When monoclinic NbCrAs2Cl2 [P2/m] is calculated with r²SCAN, the net magnetic moment is 0.00 μB/formula unit.
We ran r²SCAN on orthorhombic Ir3CoTc4 [Amm2] and found that its net magnetic moment is 0.00 μB/formula unit.
When monoclinic FeCa2N2 [C2/m] is calculated with r²SCAN (remark: not the ground state), the net magnetic moment is 2.05 μB/formula unit.
We ran r²SCAN on tetragonal Co8W3Ti [P-4m2] (remark: another spin order may be lower) and found that its net magnetic moment is 14.75 μB/formula unit.
We ran HSE06 on cubic In2Ge2O7 [Fd-3m] and found that its net magnetic moment is 0.00 μB/formula unit.
We ran rev-vdW-DF2 on cubic CdMnIn2F6 [Fm-3m] (remark: not the ground state) and found that its net magnetic moment is 5.0 μB/formula unit.
When trigonal Hf2PtSe6 [P-3m1] is calculated with r2SCAN+D4, the net magnetic moment is 0.00 μB/formula unit.
We ran r²SCAN on tetragonal GaReMo2W6 [P4/nmm] and found that its net magnetic moment is 0.00 μB/formula unit.
We ran r²SCAN on Li3C2Br [Cm] and found that its net magnetic moment is 0.00 μB/formula unit.
We ran r2SCAN+D3(BJ) on monoclinic VCdCaO4 [Cm] (remark: another spin order may be lower) and found that its net magnetic moment is 1.00 μB/formula unit.
When orthorhombic CoRhAs [Pnma] is calculated with LDA, the net magnetic moment is 0.00 μB/formula unit.
When L12 InNi3 is calculated with PBEsol, the net magnetic moment is 0.70 μB/formula unit.
When monoclinic HfMnLaO5 [C2] is calculated with r2SCAN+U (remark: the magnetic order is undecided), the net magnetic moment is 4.0 μB/formula unit.
We ran r²SCAN on orthorhombic NiTaB [Pnma] and found that its net magnetic moment is 0.00 μB/formula unit.
When rhombohedral Zn2RhLi5 [R-3m] is calculated with r²SCAN, the net magnetic moment is 0.00 μB/formula unit.
We ran r²SCAN on CaRh2PdB2 [Cmmm] and found that its net magnetic moment is 0.00 μB/formula unit.
When Ag2PbSnS4 [I222] is calculated with r2SCAN+rVV10, the net magnetic moment is 0.00 μB/formula unit.
When cubic Y3S4 [Pm-3m] is calculated with r²SCAN, the net magnetic moment is 0.00 μB/formula unit.
We ran r²SCAN on orthorhombic Ta2HgO6 [Pbcn] and found that its net magnetic moment is 0.00 μB/formula unit.
We ran HSE06 on cubic Fe2GeO4 [Fd-3m] (remark: in its own antiferromagnetic order) and found that its net magnetic moment is 0.00 μB/formula unit.
When hexagonal GaAlCo6Si4 [P6/mmm] is calculated with r²SCAN (remark: doubtful; another spin order may be lower), the net magnetic moment is 1.80 μB/formula unit.
When tetragonal CuPdV3 [P4/nmm] is calculated with r²SCAN, the net magnetic moment is 0.00 μB/formula unit.
When tetragonal ZnSrAsF [P4/nmm] is calculated with r2SCAN+rVV10, the net magnetic moment is 0.00 μB/formula unit.
We ran LDA+U on rhombohedral MoNiO3 [R-3] (remark: doubtful; another spin order may be lower) and found that its net magnetic moment is 0.98 μB/formula unit.
We ran r²SCAN on tetragonal Zn5Au4Ir [P4mm] and found that its net magnetic moment is 0.00 μB/formula unit.
We ran r2SCAN+D4 on orthorhombic BiSbO3 [Pnma] and found that its net magnetic moment is 0.00 μB/formula unit.
We ran r²SCAN on Co4Ni3Ag [P2/m] (remark: another spin order may be lower) and found that its net magnetic moment is 9.42 μB/formula unit.
When cubic PbScLi [F-43m] is calculated with r²SCAN, the net magnetic moment is 0.00 μB/formula unit.
We ran revPBE on cubic Ni4CdZnO8 [F-43m] (remark: another spin order may be lower) and found that its net magnetic moment is 3.96 μB/formula unit.
When hexagonal IrPu2 [P-62m] is calculated with rVV10 (remark: another spin order may be lower), the net magnetic moment is 11.16 μB/formula unit.
We ran r²SCAN on monoclinic FeCl3 [Cm] and found that its net magnetic moment is 0.00 μB/formula unit.
When KBF4 [F-43m] is calculated with r²SCAN, the net magnetic moment is 0.00 μB/formula unit.